Computed values

L10 MnGa in P4/mmm, no. 123 was studied in DFT (r2SCAN), where its S_vib at 50 K equals 4.2 J/(mol K), its S_vib at 100 K equals 19.0 J/(mol K), its S_vib at 200 K equals 45.6 J/(mol K), its S_vib at 298 K equals 63.8 J/(mol K), its S_vib at 600 K equals 97.6 J/(mol K) and its S_vib at 1000 K equals 122.8 J/(mol K).
BiMnS₂Cl in Pnma, no. 62 was studied in DFT (r2SCAN), where its S_vib at 50 K equals 26.5 J/(mol K), its S_vib at 100 K equals 68.5 J/(mol K), its S_vib at 200 K equals 135.5 J/(mol K), its S_vib at 298 K equals 181.0 J/(mol K), its S_vib at 600 K equals 265.5 J/(mol K) and its S_vib at 1000 K equals 328.5 J/(mol K).
Sr₂ZnBiP in P2₁/m, no. 11 was studied in r²SCAN+rVV10, where its S_vib at 50 K equals 36.0 J/(mol K), its S_vib at 100 K equals 88.5 J/(mol K), its S_vib at 200 K equals 161.0 J/(mol K), its S_vib at 298 K equals 207.5 J/(mol K), its S_vib at 600 K equals 292.5 J/(mol K) and its S_vib at 1000 K equals 355.5 J/(mol K).
Within DFT (r2SCAN), KNaNdTaO₅ in P4/nmm, no. 129 is found to have a S_vib at 50 K of 20.7 J/(mol K), a S_vib at 100 K of 65.7 J/(mol K), a S_vib at 200 K of 151.2 J/(mol K), a S_vib at 298 K of 217.8 J/(mol K), a S_vib at 600 K of 356.4 J/(mol K) and a S_vib at 1000 K of 467.1 J/(mol K).